Simulation summary

Compound	Space group	Method	Result
C5H9N5S	#14	r²SCAN+rVV10	closest H–N contact distance 1.01 angstrom; closest C–H contact distance 1.09 angstrom; closest C–N contact distance 1.32 angstrom; nearest-neighbour spacing d(C–C) 1.40 angstrom; closest C–S contact distance 1.77 angstrom
AgRhGeS4	#74	r2SCAN	closest Rh–S contact distance 2.37 angstrom; closest Ge–S contact distance 2.39 angstrom; closest Ag–S contact distance 2.45 angstrom
HfFe4P2	#136	r2SCAN	closest Fe–P contact distance 2.28 angstrom; closest Hf–P contact distance 2.76 angstrom
Ba6Pt2HI3	#12	r²SCAN+rVV10	closest Ba–H contact distance 3.08 angstrom; closest Ba–Pt contact distance 3.10 angstrom; closest Ba–I contact distance 3.64 angstrom
Y3Fe2Ga3O12	Ia-3d	r²SCAN+U	closest Ga–O contact distance 1.84 angstrom; closest Fe–O contact distance 2.03 angstrom; closest Y–O contact distance 2.35 angstrom
Rb5PdAuO2	#123	r²SCAN+rVV10	closest Pd–O contact distance 2.04 angstrom; closest Rb–O contact distance 2.65 angstrom; closest Rb–Au contact distance 3.85 angstrom
Pd7Se4	P21212	r2SCAN	closest Pd–Se contact distance 2.41 angstrom
Na4HfO4	#2	r2SCAN	closest Hf–O contact distance 1.95 angstrom; closest Na–O contact distance 2.29 angstrom
La3BiAs	#62	r²SCAN+rVV10	closest La–As contact distance 2.89 angstrom; closest La–Bi contact distance 3.40 angstrom
CaMg2Br6	#12	r²SCAN+rVV10	closest Mg–Br contact distance 2.66 angstrom; closest Ca–Br contact distance 2.85 angstrom
Eu2(HPO3)3	#2	r2SCAN	closest H–P contact distance 1.40 angstrom; closest P–O contact distance 1.51 angstrom; closest Eu–O contact distance 2.25 angstrom
Ba3InGa4	#12	r2SCAN	nearest-neighbour spacing d(Ga–Ga) 2.61 angstrom; closest Ba–Ga contact distance 3.34 angstrom; closest Ba–In contact distance 3.59 angstrom